First-principles data

* WO₃ glass, substitutional Co impurity at the W site: HSE06 hybrid DFT (remark: this method failed its lab check; a learned potential made the glass; often metastable) standard deviation of the (-1/-2) charge transition level above the VBM across sites 0.40 eV